First-principles data

Formula	Symmetry	Case	Method	Remark	Result
cubic Sc4Ir7Ge6	Im-3m, No. 229	-	DFT-r2SCAN	-	per-atom electron population of the occupied Ge(4p) states 3.0; centre of gravity of the occupied Ge 4p states with respect to the Fermi energy -4.02 eV
tetragonal Ta4CoP	P4/mcc, No. 124	-	DFT-r2SCAN	-	resistivity–mean free path product along the worst axis 33.0 ×10⁻¹⁶ Ω m²
D8m V5Si3(110)/cubic Li2Se(110) junction	-	-	r2SCAN+rVV10	this method failed a lab check: work of separation	work of separation 1.08 J/m^2
Sc3Pd2PtGa3	P-62m	-	DFT-r2SCAN	-	unscreened intraband plasma energy 3.72 eV; lowest unscreened intraband plasma energy over electric-field directions 3.15 eV; lowest bulk plasmon energy 12.33 eV; solar absorptance at zero transmittance 45 %; T_lum (film thickness 10 nm) 20 %; hyperbolic bandwidth 0.00 eV
orthorhombic Cs2Pd3S4	Fmmm, No. 69	electrons in the conduction band	HSE06 + spin-orbit coupling	-	thermopower S with 1e+18 carriers/cm³ at 600 K -735 μV/K; thermopower S with 1e+19 carriers/cm³ at 600 K -537 μV/K; thermopower S with 1e+20 carriers/cm³ at 600 K -340 μV/K; thermopower S with 1e+21 carriers/cm³ at 600 K -147 μV/K
Sr5Pt4	Pnma	-	DFT-r2SCAN	-	average QTAIM charge of Sr 1.32 e; average QTAIM charge of Pt -1.66 e
tetragonal AgCu2AsS4	I-42m, No. 121	valence-band holes	r2SCAN + spin-orbit coupling	The undoped crystal's own electrons and holes change the coefficient by 10 μV/K or more up to 10¹⁹ per cm³ at 600 K and up to 10²⁰ at 900 K, and the second set's often at heavier doping and lower temperature too. Those values hang on the gap, and on giving electrons and holes the same relaxation time. r2SCAN usually makes a gap too narrow. HSE06 gives these bands a gap of 1.21 eV	max. power factor/τ (T = 300 K) 16 ×10¹⁰ W/(m K² s); max. power factor/τ (T = 600 K) 48 ×10¹⁰ W/(m K² s); max. power factor/τ (T = 900 K) 69 ×10¹⁰ W/(m K² s)
hexagonal V2RhC	P63/mmc, No. 194	neutral Vac_C defect, C-rich chemical potentials	DFT-r2SCAN	-	formation energy without structural relaxation 2.33 eV
monoclinic Na2Cu2ZrS4	C2/m, No. 12	Mg_Na defect, Δμ at the growth limit of lowest defect ΔH_f	r2SCAN with HSE06 band edges	further charges may be stable	formation energy in the +1 charge state with the Fermi level at the valence band maximum 0.90 eV
Ti6GaC	R-3	-	DFT (LDA)	doubtful: it includes the strain energy of another functional's geometry	enthalpy of formation -0.36 eV atom⁻¹
Na2YTiS4	P2/m	-	DFT-r2SCAN	-	enthalpy of formation -1.83 eV atom⁻¹
monoclinic K(NH3)2Br	C2/c, No. 15	-	r2SCAN+rVV10 shifted to the HSE06 gap	-	n(589 nm) nearly ⊥ bc 1.59; refractive index n_b at 589 nm 1.60; RI at 589 nm (8° from the c axis) 1.63
monoclinic ordered Si0.5Sn0.5	Cm, No. 8	at 6 gigapascals	DFT (LDA)	-	V/N 23.7 A^3/atom
rhombohedral MgHf3N4	R-3m, No. 166	-	DFT-r2SCAN	-	V/N 11.4 A^3/atom
orthorhombic lead hydroxyiodide	Pnma, No. 62	V_H defect, μ_i fixed by the host's decomposition phases	r2SCAN with HSE06 band edges	further charges may be stable	defect formation energy at mid-gap 0.39 eV
Ho3Ga5O12 garnet	-	-	DFT-r2SCAN	-	density-of-states mass of conduction electrons 0.33 m_e; CB effective density of states at 300 K 4.8e+18 cm^-3; energy separation between the two lowest conduction bands 1.26 eV; hole effective mass m_p* 5.5 m_e; valence band DOS mass 14 m_e; effective valence band density of states (300 K) 1.3e+21 cm^-3
triclinic C6H15F4NS	P-1, No. 2	-	r2SCAN+rVV10	-	shortest C–H distance 1.09 angstrom; shortest C–N distance 1.48 angstrom; shortest S–F distance 1.59 angstrom
LiAlI4	I-4	-	DFT-HSE06	-	theoretical E_gap 4.56 eV
triclinic MnAsSe4	P-1, No. 2	-	mBEEF	-	electronic DOS in a window of about ±0.4 eV centered on the Fermi energy 0.290 states/eV per atom; spin polarisation in the vicinity of the Fermi level 8.38 %; largest single-site spin moment (m_max) 3.222 Bohr magnetons
monoclinic Yb2RhWO6	C2/m, No. 12	-	r2SCAN+U	-	energy above hull (E_hull) 251 meV atom⁻¹; calculated density 9.71 g/cc
monoclinic ScWN3	P21/m, No. 11	electrons in the conduction band	r2SCAN + spin-orbit coupling	-	thermopower S with 1e+18 carriers/cm³ at 300 K -465 μV/K; thermopower S with 1e+19 carriers/cm³ at 300 K -271 μV/K; thermopower S with 1e+20 carriers/cm³ at 300 K -106 μV/K; thermopower S with 1e+21 carriers/cm³ at 300 K -53 μV/K
monoclinic MnPdAsO6	C2/c, No. 15	temperature: 300 K	r2SCAN+U	-	ω at 50% κ_ph accumulation 93 cm-1; ω at 90% κ_ph accumulation 203 cm-1
monoclinic MnPdTe4	C2/m, No. 12	-	r2SCAN+rVV10	-	largest spin magnetic moment in an atom-centered sphere 3.70 Bohr magnetons
hexagonal TaSi2(0001)/trigonal HfS2(0001) junction	-	-	r2SCAN+rVV10	this method failed a lab check: work of separation	work of separation 0.76 J/m^2
rhombohedral lithium nitrate	R-3c, No. 167	-	rev-vdW-DF2	-	net magnetization 0.00 Bohr magnetons per atom
LiNbO3-type zinc metagermanate	-	V_O defect	r2SCAN with HSE06 band edges	further charges may be stable	ZPL position for hole capture by a center of charge 0 2.61 eV; Franck-Condon shift d_FC for capture of a hole by a center of charge 0 1.29 eV; ⟨ħω⟩ (h⁺ capture, initial q = 0) 42 meV; lower bound on the Huang–Rhys factor S for hole capture in charge state 0 30.6; crossing-point barrier for nonradiative multiphonon hole capture by the center in charge state 0 0.34 eV; emission maximum assuming radiative hole capture by a center of charge 0 1.32 eV
V3Ir on InAs(110)	-	-	r2SCAN with HSE06 band edges	this method failed its lab check	n-SBH -0.19 eV; p-SBH 0.44 eV
monoclinic Ba2SiO2S2	P21/m, No. 11	temperature: 300 K	DFT-r2SCAN	-	κ_L 2.3 W/(m·K); phonon thermal conductivity of the isotopically pure crystal 2.3 W/(m·K); lattice thermal conductivity at a grain size of 100 nm 1.6 W/(m·K); phonon thermal diffusivity 1.4 mm²/s; C_V 1.56 MJ/(m³ K); mode-heat-capacity-weighted average anharmonic linewidth as a percentage of frequency 2.7
hexagonal Al3P2As	P63mc, No. 186	-	GFN1-xTB (tight binding)	-	elastic tensor component C44 27.79 GPa; VRH Poisson's ratio 0.288; estimated Vickers hardness (empirical correlation) 5.148 GPa; polycrystalline longitudinal sound velocity 6.384 km s⁻¹; transverse sound velocity v_t of the polycrystalline aggregate 3.483 km s⁻¹; Debye temperature derived from elastic moduli 416.2 K
tetragonal Ti4NiRh	P4/mmm, No. 123	-	DFT-r2SCAN	-	main component V_zz of the EFG tensor at Ni -1.68 ×10²¹ V/m²; EFG asymmetry parameter η at the Ni site 0.00; Ni quadrupolar coupling constant C_Q (absolute value) 6.59 MHz; highest-frequency Ni NQR line 3.30 MHz
orthorhombic ScZr2N2	Immm, No. 71	-	DFT-r2SCAN	-	calculated density 5.84 g/cc; formation energy ΔE_cp relative to the most competing phases 107 meV atom⁻¹; atomisation energy per atom 6.60 eV atom⁻¹; D(E_F) 0.57 per eV per atom
tetragonal Cd2AsCl	I-42d, No. 122	-	DFT-r2SCAN	-	theoretical E_gap 0.97 eV